Simulation summary

With r2SCAN+rVV10, we obtain for Ag<sub>2</sub>FeIO<sub>6</sub> (No. 148) a calculated least direct gap of 0.67 eV.
Calculations on K<sub>2</sub>Tl<sub>2</sub>SiTe<sub>4</sub> (No. 15) with r2SCAN meta-GGA yield a calculated least direct gap of 1.89 eV.